DFT results

[r2SCAN+rVV10] Ba₈Rh₃Pd (R-3m): nearest neighbours (Ba–Rh) = 3.03 Å, nearest neighbours (Ba–Pd) = 3.13 Å
[r2SCAN+rVV10] Rb₂(OH)Br (P2₁/m): nearest neighbours (O–H) = 0.97 Å, nearest neighbours (Rb–O) = 2.68 Å, nearest neighbours (H–Br) = 3.11 Å
[r2SCAN+rVV10] Sr₂MgBiSb (Cmc2₁): nearest neighbours (Mg–Sb) = 2.84 Å, nearest neighbours (Mg–Bi) = 3.02 Å, nearest neighbours (Sr–Sb) = 3.26 Å
[r2SCAN] Gd3Os2O10 (P-1): nearest neighbours (Os–O) = 1.87 Å, nearest neighbours (Gd–O) = 2.29 Å